Simulation summary

DFT (PBEsol) run on Li3O4P (No. 139) finished: cell volume V = 121.0 Å³, number of atoms in the cell = 16, volume per atom = 7.561 Å³
r2SCAN+rVV10 run on MoO7Zr2 (No. 2) finished: cell volume = 504.0 Å³, number of atoms in the cell = 40
DFT (r2SCAN) run on La2O4Si (No. 2) finished: volume of the unit cell (Z = 8) = 915.0 Å³
DFT (PBEsol) run on InAlGa2N3As (Pm) finished: conventional cell volume = 117.0 Å³, number of atoms in the cell = 8
MACE-MPA-0 (machine-learned potential) run on MgHgO2 (C2/c) finished: unit cell volume = 219.1 Å³, number of formula units Z = 4, volume per atom = 13.69 Å³
HSE06+D3(BJ) run on V4Se4Br3Cl (Cm) finished: unit cell volume = 511.2 Å³, number of formula units Z = 2
DFT (LDA) run on HfPTi (No. 189) finished: cell volume (Z = 3) = 137.8 Å³
DFT (r2SCAN) run on TaRuFeIn (F-43m) finished: unit-cell volume = 240.6 Å³, number of atoms in the cell = 16
DFT (r2SCAN) run on CuIr2La6 (No. 162) finished: cell volume = 307.5 Å³, number of formula units Z = 1
rVV10 run on O6SiSn2Zr (No. 146) finished: unit cell volume (hexagonal axes) = 471.5 Å³, number of atoms in the cell = 30, volume per atom = 15.72 Å³
DFT (r2SCAN) run on LaPtSb (No. 216) finished: unit cell volume (Z = 4) = 319.8 Å³
DFT (PBEsol) run on AlCuHg2Se4 (No. 82) finished: unit-cell volume (16 atoms) = 395.8 Å³, volume per atom = 24.74 Å³
DFT (PBEsol) run on Ba3EuO10Ti4 (No. 139) finished: volume of the unit cell (Z = 2) = 494.8 Å³
r2SCAN+U run on FLiMg2O2 (No. 164) finished: unit cell volume (6 atoms) = 59.64 Å³, volume per atom = 9.940 Å³
LAK run on CsSrF3 (R-3c) finished: unit cell volume (hexagonal axes, 30 atoms) = 645.0 Å³, volume per atom = 21.50 Å³
DFT (r2SCAN) run on Ru3CuGa4 (Pmmm) finished: unit cell volume = 107.8 Å³, number of formula units Z = 1, volume per atom = 13.48 Å³
DFT (LDA) run on InLi3O2 (No. 67) (remark: doubtful: it relaxed to a cell whose proportions differ from the given one's by over 8%) finished: unit cell volume (Z = 4) = 320.6 Å³, volume per atom = 13.36 Å³
vdW-DF2 run on Cs2S4SrZn2 (No. 12) finished: volume of the unit cell (18 atoms) = 545.8 Å³, volume per atom = 30.32 Å³
MACE-MPA-0 (machine-learned potential) run on AgMo (No. 65) finished: unit cell volume = 66.21 Å³, number of formula units Z = 2, volume per atom = 16.55 Å³
DFT (r2SCAN) run on C2GaSbSc4 (No. 187) finished: unit cell volume (Z = 1) = 140.7 Å³
DFT (r2SCAN) run on Mg4YZr4 (No. 139) finished: volume of the unit cell (Z = 2) = 430.7 Å³
DFT (PBEsol) run on LiZr3 (No. 63) finished: unit cell volume = 335.5 Å³, number of formula units Z = 4
DFT (PBE) run on alpha-Ge finished: conventional cell volume (8 atoms) = 191.7 Å³
DFT (r2SCAN) run on Mn4RhAu3 (I4/mmm) (remark: not the ground state; doubtful: it relaxed to a cell whose proportions differ from the given one's by over 8%) finished: conventional cell volume (16 atoms) = 255.0 Å³, volume per atom = 15.94 Å³